Calculated properties

Compound; Space group; Theory; Remark; Total magnetic moment [μB per formula unit]
lanthanum niobate; I4_1/a; PBE; -; 0.00
Hf4Fe2Bi5; P2/m; r2SCAN+rVV10; -; 0.00
Zr2Fe8Si3Ge; Amm2; HSE06; another spin order may be lower; 22.12
NiMnRe2Si2; Ama2; r²SCAN; -; 0.00
Ni12Yb2P7; P-6; HSEsol; -; 2.04
AuAgRaGeS4; P2_1; r²SCAN; -; 0.00
Ni5Mn2Fe3; P3m1; PBEsol; "doubtful; another spin order may be lower"; 6.42
CdMg2As2; P3m1; r²SCAN; -; 0.00
La3Sb2Se3; P4/nmm; r²SCAN; -; 0.00
CuMnO2F2; Cmmm; r2SCAN+U+rVV10; -; 0.00
copper monotelluride; P2_1/c; r2SCAN+rVV10; -; 0.00
Al2FeRu; P4/mmm; LDA; "doubtful; other calculations of this phase find no net moment"; 0.80
CuAs3; I-42d; r²SCAN; -; 0.00
Cu2GeTe2Se; Cc; r²SCAN; -; 0.00
U2PaK3Te6; C2/m; r2SCAN+rVV10; -; 0.00
RbCu4Se3; P4/mmm; r2SCAN+rVV10; -; 0.00
Cd2SiO4; R-3; HSE06; -; 0.00
LiFeAl4O8; F-43m; r2SCAN+U; -; 0.00
VTe2; P63mc; SOGGA11; -; 0.24
Sn3Ac; Pm-3m; r²SCAN; -; 0.00
Cu4Pd2Sr3As6; I-4m2; r²SCAN; -; 0.00
Sc3YSe6; R3; r2SCAN+rVV10; -; 0.00
Cu3SF8; C222; PBEsol; another spin order may be lower; 1.00
NiIr; P-6m2; r²SCAN; -; 1.6